First-principles data

Q: What does r²SCAN give for Sc4GaAlO (scandium gallium aluminum oxide) in Cmcm?
A: The ρλ along the worst axis is 106 ×10⁻¹⁶ Ω m².

Q: What does r²SCAN give for BaGe6 (barium germanide) in Cmcm?
A: The ρλ along the worst axis is 97.6 ×10⁻¹⁶ Ω m².

Task: estimate the r²SCAN result for intermetallic Ba3Mg2Au4Zn2 in P-3m1.
Answer: ρλ along the worst axis 29.0 ×10⁻¹⁶ Ω m²

Q: What does r²SCAN give for intermetallic SrSc2MgAu4 in R-3m?
A: The ρλ along the worst axis is 21.6 ×10⁻¹⁶ Ω m².

Task: estimate the r²SCAN result for CuAlAsO in P4/nmm.
Answer: ρλ along the worst axis 251 ×10⁻¹⁶ Ω m²

Q: What does r2SCAN+rVV10 give for intermetallic InSn2Bi in P4/mmm?
A: The ρλ along the worst axis is 11.3 ×10⁻¹⁶ Ω m².

Q: What does r²SCAN give for Ti2AgAu in Pmma?
A: The ρλ along the worst axis is 27.6 ×10⁻¹⁶ Ω m².

Task: estimate the r²SCAN result for intermetallic Zr2CuAl in P4/mmm.
Answer: ρλ along the worst axis 32.8 ×10⁻¹⁶ Ω m²

Task: estimate the r²SCAN result for intermetallic TiRh4Ga3 in P4/mmm.
Answer: ρλ along the worst axis 26.5 ×10⁻¹⁶ Ω m²

Q: What does r²SCAN give for ZrNiPt in Cmcm?
A: The ρλ along the worst axis is 17.7 ×10⁻¹⁶ Ω m².

Task: estimate the r²SCAN result for Ca2Pt4AlSi3 (calcium platinum aluminum silicide) in P-4m2.
Answer: ρλ along the worst axis 39.6 ×10⁻¹⁶ Ω m²

Task: estimate the r²SCAN result for Ca3Al2Ge3 (calcium aluminum germanide) in Cmcm.
Answer: ρλ along the worst axis 863 ×10⁻¹⁶ Ω m²

Q: What does r²SCAN give for Sr2PdZnN (strontium palladium zinc nitride) in P21/m?
A: The ρλ along the worst axis is 59.1 ×10⁻¹⁶ Ω m².

Q: What does r2SCAN+rVV10 give for CuAu2GeTe4 in I-4?
A: The ρλ along the worst axis is 27.7 ×10⁻¹⁶ Ω m².

Q: What does r²SCAN give for Sr2Mg6Au3 in P-62m?
A: The ρλ along the worst axis is 19.2 ×10⁻¹⁶ Ω m².

Task: estimate the r2SCAN+U result for BaO8SbV2 in P-3.
Answer: ρλ along the worst axis 326 ×10⁻¹⁶ Ω m² and degree of transport spin polarisation 66 %

Task: estimate the r²SCAN result for intermetallic Ir2Ga9 in Pc.
Answer: ρλ along the worst axis 45.2 ×10⁻¹⁶ Ω m²

Task: estimate the r²SCAN result for CGeHf2 MAX phase.
Answer: ρλ along the worst axis 14.5 ×10⁻¹⁶ Ω m²

Task: estimate the r²SCAN result for intermetallic Sc5Fe2Cu in I4/mcm.
Answer: ρλ along the worst axis 38.1 ×10⁻¹⁶ Ω m² and degree of transport spin polarisation 20 %

Task: estimate the r²SCAN result for intermetallic Ca3Zn2Ga in P4/mmm.
Answer: ρλ along the worst axis 17.1 ×10⁻¹⁶ Ω m²

Task: estimate the r²SCAN result for intermetallic Pd4CuBi in C2/m.
Answer: ρλ along the worst axis 17.3 ×10⁻¹⁶ Ω m²

Task: estimate the r²SCAN result for intermetallic MgCo3Al2 in P4/mmm.
Answer: ρλ along the worst axis 20.8 ×10⁻¹⁶ Ω m²

Q: What does r²SCAN give for P3SSe2Y6 in C2/m?
A: The ρλ along the worst axis is 24.8 ×10⁻¹⁶ Ω m².

Task: estimate the r²SCAN result for Mg4Pt2Ga3 in C2/m.
Answer: ρλ along the worst axis 26.5 ×10⁻¹⁶ Ω m²